Formula & Space group & Case & Theory & Remark & Result \\
\hline
Al$_{7}$BN$_{8}$ & Cm & $\mathrm{As_{i}}$ defect & DD-RSH-CAM & - & mean phonon energy of the q → q + 1 hole-capture transition with q = 0 63 meV; peak photon energy emitted if hole capture by the 0 charge state is radiative 2.09 eV \\
ScCuCaS$_{3}$ & Cmcm & - & r2SCAN meta-GGA & - & E$_{f}$ -1.81 eV per atom \\
Nd$_{5}$CSe$_{4}$(151) surface & C2/m & - & r2SCAN meta-GGA & - & vacuum work function 2.54 eV \\
ScCu$_{2}$YO$_{2}$Se$_{2}$ & P4mm & - & r2SCAN meta-GGA & - & in-plane (ab) hole effective mass 0.61 m0; hole effective mass along c 2.8 m0 \\
SnTi$_{4}$ON$_{2}$ & P$\bar{6}$m2 & - & r2SCAN meta-GGA & metallic, and in good metals electrons carry most of the heat & electronic contribution to the thermal conductivity (WF law, PBEsol, 300 K) 27 W m-1 K-1; bulk/shear modulus ratio 1.84; v$_{l}$ 7.34 km s⁻¹; transverse acoustic velocity 4.12 km s⁻¹; Debye velocity 4.59 km s⁻¹; Debye temperature (Θ$_{D}$) 597 K; minimum phonon thermal conductivity 1.7 W m-1 K-1 \\
SnHgCuNaSe$_{4}$ & I$\bar{4}$ & +2.4% biaxial strain in the (110) plane & SevenNet-0 (machine-learned potential) & - & wavenumber of the lowest-lying optical phonon at the Brillouin zone centre (negative if imaginary) 30.54 1/cm \\
IrBaSb$_{2}$ & R$\bar{3}$m & - & r2SCAN+rVV10 & - & interband part of Im ε(ω) at a photon energy of 0.5 eV 21; interband part of Im ε(ω) at a photon energy of 0.75 eV 20; interband part of Im ε(ω) at a photon energy of 1 eV 14; interband part of Im ε(ω) at a photon energy of 1.25 eV 7.5; interband part of Im ε(ω) at a photon energy of 1.5 eV 9.9; interband part of Im ε(ω) at a photon energy of 2 eV 8.9 \\
CoRh & Amm2 & - & HSE06 hybrid DFT & doubtful: the run may have ended in a false, metastable or unconverged electronic or spin state; without LO-TO splitting & ω$_{max}$(Γ) 229 1/cm \\